Simulation summary

Within r²SCAN, MoN (space group I41md) is found to have a magnetic moment per atom of 0.00 μ_B/atom.
Within HSE06, O2 Sb1 Tl1 (space group P4mm, no. 99) is found to have a magnetic moment per atom of 0.00 μ_B/atom.